Calculated properties

Calculations on RuTi2O (space group Cmcm) with r2SCAN yield a magnetic moment of 0.00 μB/formula unit.
Calculations on LiMnTaO4 (space group Imma) with r²SCAN+U yield a magnetic moment of 0.00 μB/formula unit.
With r2SCAN, we obtain for CuPd5V2 (space group P4/mmm) a total magnetic moment per formula unit of 0.00 μB.
With r2SCAN, we obtain for Ti2TcSi6 (space group I4/mmm) a magnetic moment of 0.00 μB/formula unit.
With r²SCAN+rVV10, we obtain for TaGe2 (space group I4/mcm) a net magnetic moment of 0.00 μB/formula unit.
Calculations on RuAcO3 (space group Pnma) with r²SCAN+U yield a net moment of 0.00 μB/formula unit.
Calculations on EuF2 (space group Fm-3m) with r²SCAN+D4 yield a total spin moment of 7.00 μB per formula unit.
With HSE06, we obtain for OsAlSr2O6 (space group Fm-3m) a magnetic moment per formula unit of 0.00 μB.
Calculations on Mn5Al (space group P4/mmm) with EV93 (remark: other calculations of this phase find no net moment) yield a magnetic moment of 7.90 μB per formula unit.
Calculations on Al3Ag3Co2 (space group Cm) with PBEsol (remark: another spin order may be lower) yield a net moment of 0.80 μB/formula unit.
Calculations on Ca8(OH)14Te·H2O (space group Cm) with r²SCAN+rVV10 yield a magnetic moment of 0.00 μB/formula unit.
Calculations on WAl2NbCo8 (space group P3m1) with PBEsol (remark: another spin order may be lower) yield a total spin moment per formula unit of 2.75 μB.
Calculations on Zn2MnLa (space group P4/mmm) with r2SCAN (remark: another spin order may be lower) yield a total spin moment of 3.57 μB/formula unit.
With r2SCAN, we obtain for Mn4CoSb4 (space group C2/m) a magnetic moment of 15.82 μB/formula unit.
With r²SCAN+rVV10, we obtain for FeHf4 (space group I4/m) a magnetic moment per formula unit of 0.33 μB.
With revTPSS, we obtain for Mn3NbTiHf (space group I4/mmm) (remark: another spin order may be lower) a total spin moment per formula unit of 1.41 μB.
Calculations on Sc2ZnN (space group Cmcm) with r2SCAN yield a total magnetic moment per formula unit of 0.00 μB.
Calculations on Zr2Sc5S8 (space group I4/mmm) with r²SCAN+rVV10 yield a total spin moment of 0.00 μB/formula unit.
With r²SCAN+rVV10, we obtain for ThSr2Si2O8 (space group R-3m) a magnetic moment of 0.00 μB/formula unit.
With r²SCAN+rVV10, we obtain for RbTe4 (space group P21/c) a magnetic moment per formula unit of 0.00 μB.
With r²SCAN+rVV10, we obtain for DyRhIn (space group P-62m) (remark: 4f moments left out) a total spin moment per formula unit of 0.00 μB.
Calculations on V16Zn15SbO48 (space group P1) with r²SCAN+U yield a magnetic moment of 19.00 μB per formula unit.
With r2SCAN, we obtain for NiLa2SrTe5 (space group Cm) a magnetic moment per formula unit of 0.00 μB.
Calculations on C16H28CuN2O2 (space group C2/c) with rVV10 (remark: another spin order may be lower) yield a M_tot per f.u. of 1.00 μB.